DFT results

Q: What does DFT-HSE06 give for FeInUSe3 (space group Cmcm)?
A: The theoretical spin-resolved band gap (one channel) is 2.26 eV.

Q: What does DFT-r2SCAN give for a-AsTeSe (atomic ratio As:Te:Se = 39:13:48) (remark: a learned potential made the glass)?
A: The static dielectric constant ε0 is 13.149.

Q: What does DFT-PBEsol give for a neutral missing Te atom (v(Te)) (site 1 of 3) in Ti5Te8 (space group #12) (26-atom cell, Te-rich growth conditions)?
A: The formation enthalpy is 3.1 eV.

Task: estimate the DFT-r2SCAN result for NiPd4Pt (space group P2/m).
Answer: PDOS(EF) of nickel 3d orbitals per eV per atom of Ni 0.81, PDOS(EF) of palladium 4d orbitals per eV per atom of Pd 1.02 and PDOS(EF) of platinum 5d orbitals per eV per atom of Pt 1.16

Task: estimate the DFT-r2SCAN result for Li2FeF6 (space group #136).
Answer: magnetization M 0.0 Bohr magnetons per atom

Q: What does PBEsol+DMFT give for Hf2PtNiSi2 (space group #160)?
A: The largest local d moment surviving at long times in the paramagnet is 0.013 μ_B and the maximum equal-time d-shell moment is 1.020 μ_B.

Task: estimate the r²SCAN with spin–orbit coupling result for Pd4Cu (space group #139).
Answer: m_orb(Cu) for M ∥ c 0.002 μ_B and orbital moment per Cu atom (M ∥ a) 0.002 μ_B

Q: What does r²SCAN+U give for Rb4CuPu3O12 (space group #1)?
A: The mean atoms-in-molecules (AIM) basin volume for Rb is 23.0 Å^3, the mean atoms-in-molecules (AIM) basin volume for Cu is 16.2 Å^3, the mean atoms-in-molecules (AIM) basin volume for Pu is 13.8 Å^3 and the mean atoms-in-molecules (AIM) basin volume for O is 14.9 Å^3.

Q: What does PET-MAD-S 1.6 (machine-learned potential) give for TaNb2W5 (space group #65)?
A: The Voigt–Reuss–Hill shear modulus is 83.02 GPa, the Hill-averaged Young's modulus is 217.1 GPa, the highest Γ-point phonon frequency of the simulation cell is 232.6 1/cm, the ΔE vs. I4/mmm order is -3.459 meV atom⁻¹, the ν_VRH is 0.308 and the aggregate compressional wave velocity VP is 4.323 km/s.

Q: What does r²SCAN+rVV10 give for the cubic sodium bromide (100)/orthorhombic palladium diselenide (001) interface?
A: The interfacial work of separation is 0.323 J m-2, the closest atomic contact across the interface is 3.09 angstrom and the dipole-induced potential shift at the interface is -0.164 eV.

Task: estimate the r²SCAN with spin–orbit coupling result for Sc6Co5Ga (space group #71).
Answer: μ₀M_spin 0.17 T

Task: estimate the HISS result for the (001) surface of Rh2MoO6 (space group P42/mnm) (13.5 Å film).
Answer: VBM depth below vacuum 4.3 eV

Q: What does r²SCAN with HSE06 band edges give for the H interstitial (H(i)) in ferroelectric lithium metaniobate (space group #161)?
A: The E_ZPL (hole capture, initial charge 0) is 4.32 eV, the Franck–Condon relaxation energy on hole trapping by the 0 charge state is 0.68 eV, the mean phonon energy ħω for hole capture at q = 0 is 89 meV, the lower-bound estimate of the Huang–Rhys parameter S for hole trapping in charge state 0 is 7.7, the classical hole capture barrier from the configuration coordinate diagram (initial charge 0) is 4.84 eV and the free-to-bound emission peak (radiative hole capture, initial q = 0) is 3.63 eV.

Q: What does DFT-r2SCAN give for a (021) slab of Ti3AlC (space group #63) (outermost layer a half-occupied layer of Ti, subsurface Al and, on the other side, outermost layer a half-occupied layer of Ti, subsurface C)?
A: The average surface energy is 2.34 J m-2 and the isotropic part of the mean tensile surface stress is 1.7 N/m.

Q: What does DFT-r2SCAN give for potassium ruthenate(VI) (space group #62)?
A: The ΔE_hull is 33 meV atom⁻¹, the atomisation energy per atom is 4.24 eV per atom and the density is 3.22 g/cm^3.

Task: estimate the DFT-r2SCAN result for BiMoO4F (space group C2/m).
Answer: electron effective mass along [100] 1.6 m₀, me* along b 3.0 m₀ and conduction-band effective mass normal to the (001) plane 5.4 m₀